DFT results

Task: estimate the r2SCAN+rVV10 result for a film of cubic BaO (100) on tetragonal CuGaSe2 (101).
Answer: work of separation 0.558 J/m², shortest distance across 1.85 Å and interface dipole -1.79 eV

Task: estimate the r2SCAN+rVV10 result for a film of tetragonal SnO (001) on monoclinic In6S7 (001).
Answer: work of separation 0.324 J/m², shortest distance across 3.03 Å and interface dipole -0.689 eV

Q: What does r2SCAN+rVV10 give for a film of tetragonal AuBr (001) on tetragonal Ca4P2O (001)?
A: The work of separation is 0.47 J/m², the shortest distance across is 2.56 Å and the interface dipole is 1.60 eV.

Q: What does r2SCAN+rVV10 give for Fm-3m Au(100) on Pa-3 RuS2(100) (remark: this method failed a lab check: work of separation)?
A: The work of separation is 1.50 J/m².